Calculated properties

According to HSE06, VTlCs2I6 in C2/m, No. 12 has a theoretical VBM–CBM gap of 1.86 eV. At the HSE06 level, HfY2N3 in I4/mmm, No. 139 shows a theoretical VBM–CBM gap of 0.00 eV. At the HSE06 level, Ni3PtGe2 in P4mm, No. 99 shows a theoretical VBM–CBM gap of 0.00 eV. According to r2SCAN, Pt6CrNb in P4/mmm, No. 123 has a theoretical VBM–CBM gap of 0.00 eV. At the HSE06 level, HgInAg6Mg4 in P21/m, No. 11 (superlattice with 2/2 periodicity) shows a theoretical VBM–CBM gap of 0.00 eV. At the HSE06 level, CuPdTa4 in P4/mmm, No. 123 shows a theoretical VBM–CBM gap of 0.00 eV. According to r2SCAN, FeTcV2 in Fm-3m, No. 225 has a theoretical VBM–CBM gap of 0.00 eV. At the HSE06 level, C14H28CoN2O12 in P-1, No. 2 shows a theoretical VBM–CBM gap of 3.22 eV. According to HSE06, CeNiP2O8 in P-3m1, No. 164 has a theoretical VBM–CBM gap of 2.27 eV. At the r2SCAN+U level, CrTiO3 in R3c shows a theoretical VBM–CBM gap of 0.96 eV. According to HSE06, Mn4LaCaGe4 in P4/mmm, No. 123 has a theoretical VBM–CBM gap of 0.00 eV. At the HSE06 level, Hf2MnNa2Te6 in C2/m, No. 12 shows a theoretical VBM–CBM gap of 1.02 eV. At the HSE06 level, VNb2Li3O6 in C2/m, No. 12 shows a theoretical VBM–CBM gap of 1.15 eV. At the HSE06 level, Ni2YSi2 in P4/nmm, No. 129 shows a theoretical VBM–CBM gap of 0.00 eV. At the DSH level, ZrHfSi2O8 in P-42m, No. 111 shows a theoretical VBM–CBM gap of 5.03 eV. At the HSE06 level, YCeO2Te in I4mm, No. 107 shows a theoretical VBM–CBM gap of 2.21 eV.